First-principles data

At the HSE06 level, Cs5P5Se12 (P-4) shows a volume of the unit cell of 1578 Å³ and a number of formula units Z of 2.
According to LDA, CoFeNi4Pt2 (Pmmm) has a volume of the unit cell of 91.88 Å³ and a number of formula units Z of 1.
According to PBEsol, Bi3Hg3SeTe5 (Cm) (remark: doubtful: the cells may differ in a second way, such as a distortion that only some of them made, so their differences needn't come from the stated change) has a volume of the unit cell (24 atoms) of 710.5 Å³.
According to PBEsol, Cl4MnRb2 (I4/mmm) has a volume of the unit cell of 398.1 Å³, a number of formula units Z of 2 and a volume per atom of 28.44 Å³.
At the r2SCAN level, Na8O6W (R-3) shows a volume of the unit cell (hexagonal axes, Z = 3) of 721.4 Å³ and a volume per atom of 16.03 Å³.
According to PBEsol, BaS3Ti (Pm-3m) has a volume of the unit cell (5 atoms) of 107.6 Å³.
According to PBEsol, Al2InN3 (P-3m1) has a volume of the unit cell (6 atoms) of 58.23 Å³.
According to PBE0, In3AlSb2As2 (P3m1) has a volume of the unit cell of 240.9 Å³, a number of atoms in the cell of 8 and a volume per atom of 30.11 Å³.